{"formula": "Tl2HgSiTe4", "sg": "I-42m", "xc": "r2SCAN+rVV10 shifted to the HSE06 gap", "long-wavelength limit of the optical refractive index n_∞": 3.48, "electronic dielectric constant": 12.1, "refractive index at a wavelength of 589 nm": 4.06, "birefringence Δn at long wavelengths": 0.156, "optical birefringence at 589 nm": 1.351, "lowest photon energy with direct absorption coefficient α_dir ≥ 1 μm⁻¹ [eV]": 1.17}
{"formula": "Cs3VO3Se", "sg": "P2_1/m", "xc": "r2SCAN+rVV10", "elastic tensor component C46 [GPa]": 0.9}
{"formula": "amorphous Si46H35N19 at 1.956 g/cm³", "xc": "r2SCAN+rVV10", "remark": "a learned potential made the glass", "harmonic lattice specific heat C_V at 500 K [J/g·K]": 1.14, "harmonic lattice specific heat C_V at 600 K [J/g·K]": 1.22}
{"formula": "Hf2AgIn", "sg": "P4/mmm", "xc": "HSE06", "Θ_D (elastic) [K]": 234.0}